Computed values

Q: What does r2SCAN give for CuAl5Se8 (space group C2)?
A: The hole mass (along a) is 0.78 m_e, the hole mass (along b) is 3.5 m_e and the hole mass (along c) is 4.2 m_e.

Task: estimate the r2SCAN+rVV10 result for Tl5PaS5 (space group C2/m).
Answer: hole mass (along b) 0.76 m_e, hole mass (at 3° from c) 1.2 m_e and hole mass (at 3° from the normal to the bc plane) 9.3 m_e

Task: estimate the r2SCAN+rVV10 result for Sn(BF4)I (space group C2/m).
Answer: hole mass (along c) 1.0 m_e, hole mass (along b) 7.7 m_e and hole mass (normal to the bc plane) 13 m_e

Q: What does r2SCAN give for KLiBe2F6 (space group C2/c)?
A: The hole mass (at 12° from the normal to the ab plane) is 4.8 m_e, the hole mass (along b) is 15 m_e and the hole mass (at 12° from a) is 28 m_e.

Task: estimate the r2SCAN+U result for SrMg2NiF8 (space group Cmmm).
Answer: hole mass (along b) 15 m_e and hole mass (along a) 16 m_e

Q: What does r2SCAN give for CaAlAtO6 (space group P-31c)?
A: The hole mass (in the ab plane) is 11 m_e and the hole mass (along c) is 5.5 m_e.

Q: What does r2SCAN give for NdPaO4 (space group R-3m)?
A: The hole mass (in the ab plane) is 2.2 m_e and the hole mass (along c) is 1.4 m_e.

Task: estimate the r2SCAN result for Ac3Ga2RhO9 (space group P-3m1).
Answer: hole mass (in the ab plane) 3.9 m_e and hole mass (along c) 4.4 m_e

Task: estimate the r2SCAN result for Li2Sc2ZrSe6 (space group C2/m).
Answer: hole mass (along b) 0.35 m_e, hole mass (along a) 0.37 m_e and hole mass (normal to the ab plane) 3.4 m_e

Q: What does r2SCAN+U+rVV10 give for Fr2LiCrCl6 (space group P-3m1)?
A: The hole mass (in the ab plane) is 8.5 m_e and the hole mass (along c) is 7.4 m_e.

Task: estimate the r2SCAN+rVV10 result for defect chalcopyrite CdAl2Te4.
Answer: hole mass (in the ab plane) 0.85 m_e and hole mass (along c) 0.75 m_e

Q: What does r2SCAN give for KZn4(PO4)3 (space group Pccn)?
A: The hole mass (along c) is 3.5 m_e and the hole mass (along a) is 24 m_e.